r2SCAN run on sarcopside-type Mg3(PO4)2 finished: vibrational free energy (50 K) = 93 meV/atom, vibrational free energy (100 K) = 92 meV/atom, vibrational free energy (200 K) = 87 meV/atom, vibrational free energy (298 K) = 75 meV/atom, vibrational free energy (600 K) = 10 meV/atom, vibrational free energy (1000 K) = -129 meV/atom
r²SCAN+U+rVV10 run on orthorhombic TlMnCl3 (space group #62) finished: vibrational free energy (50 K) = 23 meV/atom, vibrational free energy (100 K) = 17 meV/atom, vibrational free energy (200 K) = -10 meV/atom, vibrational free energy (298 K) = -47 meV/atom, vibrational free energy (600 K) = -206 meV/atom, vibrational free energy (1000 K) = -476 meV/atom
r2SCAN run on orthorhombic Cd2ZnS3 (space group #44) finished: vibrational free energy (50 K) = 33 meV/atom, vibrational free energy (100 K) = 29 meV/atom, vibrational free energy (298 K) = -22 meV/atom, vibrational free energy (600 K) = -158 meV/atom, vibrational free energy (1000 K) = -397 meV/atom
r²SCAN+rVV10 run on monoclinic Ag2In2Se3S (space group #5) finished: vibrational free energy (50 K) = 23 meV/atom, vibrational free energy (100 K) = 16 meV/atom, vibrational free energy (200 K) = -12 meV/atom, vibrational free energy (298 K) = -51 meV/atom, vibrational free energy (600 K) = -215 meV/atom, vibrational free energy (1000 K) = -491 meV/atom
r2SCAN run on half-Heusler ZrRhSb finished: vibrational free energy (50 K) = 30 meV/atom, vibrational free energy (100 K) = 27 meV/atom, vibrational free energy (200 K) = 9 meV/atom, vibrational free energy (298 K) = -19 meV/atom, vibrational free energy (600 K) = -151 meV/atom, vibrational free energy (1000 K) = -384 meV/atom
r²SCAN+U run on monoclinic ScVSbO6 (space group #15) finished: vibrational free energy (50 K) = 73 meV/atom, vibrational free energy (100 K) = 72 meV/atom, vibrational free energy (200 K) = 66 meV/atom, vibrational free energy (298 K) = 52 meV/atom, vibrational free energy (600 K) = -23 meV/atom, vibrational free energy (1000 K) = -178 meV/atom
r²SCAN+U run on rhombohedral CoIrF6 (space group #148) finished: vibrational free energy (50 K) = 55 meV/atom, vibrational free energy (100 K) = 53 meV/atom, vibrational free energy (200 K) = 41 meV/atom, vibrational free energy (298 K) = 21 meV/atom, vibrational free energy (600 K) = -79 meV/atom, vibrational free energy (1000 K) = -268 meV/atom
r²SCAN+rVV10 run on triclinic C22H12MnO8 (space group #2) finished: vibrational free energy (50 K) = 189 meV/atom, vibrational free energy (100 K) = 189 meV/atom, vibrational free energy (200 K) = 184 meV/atom, vibrational free energy (298 K) = 175 meV/atom, vibrational free energy (600 K) = 130 meV/atom, vibrational free energy (1000 K) = 32 meV/atom
r²SCAN+rVV10 run on monoclinic CsAuS3 (space group #15) finished: vibrational free energy (50 K) = 29 meV/atom, vibrational free energy (100 K) = 22 meV/atom, vibrational free energy (200 K) = -5 meV/atom, vibrational free energy (298 K) = -42 meV/atom, vibrational free energy (600 K) = -199 meV/atom, vibrational free energy (1000 K) = -466 meV/atom
r2SCAN run on triclinic CuGeF6 (space group #2) finished: vibrational free energy (50 K) = 58 meV/atom, vibrational free energy (100 K) = 57 meV/atom, vibrational free energy (200 K) = 46 meV/atom, vibrational free energy (298 K) = 27 meV/atom, vibrational free energy (600 K) = -68 meV/atom, vibrational free energy (1000 K) = -251 meV/atom
r2SCAN run on monoclinic ScGaO3 (space group #15) finished: vibrational free energy (50 K) = 71 meV/atom, vibrational free energy (100 K) = 70 meV/atom, vibrational free energy (200 K) = 63 meV/atom, vibrational free energy (298 K) = 49 meV/atom, vibrational free energy (600 K) = -29 meV/atom, vibrational free energy (1000 K) = -188 meV/atom
r2SCAN run on monoclinic Ca3(SeO4)(TeO3)2 (space group #4) finished: vibrational free energy (50 K) = 64 meV/atom, vibrational free energy (100 K) = 61 meV/atom, vibrational free energy (200 K) = 49 meV/atom, vibrational free energy (298 K) = 29 meV/atom, vibrational free energy (600 K) = -69 meV/atom, vibrational free energy (1000 K) = -254 meV/atom